LiScO2 in I41/amd was studied in r2SCAN, where its static ε_r equals 23.1.